| Crystal | Space group | Method | Result |
|---|---|---|---|
| MgZnBr4 | Cmmm | PBE+D3 | cell volume 320.5 Å³; number of formula units Z 2 |
| orthorhombic PdTiSi | Pnma | optB88-vdW | cell volume (12 atoms) 179.4 Å³ |
| hexagonal LaHCl2 | P6_3/mmc | r²SCAN+rVV10 | cell volume 180.9 Å³; number of formula units Z 2 |
| PdNiZnIn | F-43m | r²SCAN | cell volume 234.7 Å³; number of formula units Z 4; volume per atom 14.67 Å³ |
| rhombohedral Ru8Ti5Zr3Sr8K8O48 | R3m | r²SCAN | cell volume (hexagonal axes) 2950 Å³; number of atoms in the cell 240 |
| monoclinic CrRbCl3 | C2/c | r²SCAN+U | cell volume 1088 Å³; number of atoms in the cell 40; volume per atom 27.19 Å³ |
| rhombohedral Al9Rh2Cu4 | R3 | PET-OMat-S (machine-learned potential) | cell volume (hexagonal axes, 45 atoms) 683.7 Å³ |
| triclinic BiSbSeTe2 | P1 | SevenNet-l3i5+D3(BJ) (machine-learned potential) | cell volume (10 atoms) 308.0 Å³ |